With r²SCAN, we obtain for cubic Pb<sub>2</sub>LuAl<sub>3</sub>O<sub>8</sub> (Pn-3m, No. 224) a bulk modulus K of 110 GPa.
Calculations on hexagonal Sr<sub>2</sub>PdSi<sub>3</sub> (P6/mmm, No. 191) with r²SCAN yield a bulk modulus K of 69 GPa.
Calculations on tetragonal Rh<sub>3</sub>Au<sub>2</sub>Al<sub>4</sub> (I4/mmm, No. 139) with r²SCAN yield a bulk modulus K of 178 GPa.
Calculations on tetragonal Ba<sub>2</sub>CuHgO<sub>4</sub> (P4/mmm, No. 123) with r²SCAN yield a bulk modulus K of 73 GPa. Experimentally, Ba2CuHgO4 (Hg-1201, P4/mmm) has a bulk modulus of 69.4 GPa (optimally doped).